Simulation summary

When AlSe (space group C2/m) is calculated with r²SCAN+rVV10, the electron occupation of the 3p subshell per aluminum atom is 1.7, the electron occupation of the 4p subshell per selenium atom is 4.5 and the barycentre of the filled part of the Se 4p band referenced to the valence band edge E_v is -3.33 eV.
We ran r2SCAN on Pd9MnLa2 (space group P4/mmm) and found that its total magnetic moment per atom is 0.00 μB per atom.
We ran r²SCAN+rVV10 on Sc3YO6 (space group P21/m) and found that its E_f is -3.89 eV per atom.
We ran AM05 on CoPt2Mo (space group P4/mmm) (remark: doubtful: it includes the strain energy of another functional's geometry) and found that its E_f is -0.18 eV per atom.
We ran r2SCAN on LiPF6 (space group R-3) and found that its in-plane (ab) electron effective mass is 0.80 m₀ and its electron effective mass along [001] is 0.76 m₀.
When kesterite-type ZnAg2GeS4 is calculated with r2SCAN, the high-frequency dielectric constant ε_∞ is 6.48, the phonon contribution to the static permittivity is 2.73, the index of refraction (n) is 2.55, the birefringence Δn is 0.055, the normal-incidence reflectance below the band gap is 0.190 and the electronic polarizability volume is 26.5 Å³ per formula unit.
When CrYbO3 orthochromite is calculated with r²SCAN+U shifted to the HSE06 gap, the n_∞ is 2.15, the high-frequency dielectric constant ε_∞ is 4.62, the RI at 589 nm is 2.23, the birefringence Δn at long wavelengths is 0.147, the birefringence value (Δn) at λ = 589 nm is 0.201 and the Abbe number is 17.
We ran r2SCAN on Ga2La5Te (space group I4/mcm) and found that its magnetization is 0.059 T and its spin polarization of the density of states at the Fermi level is 10 %.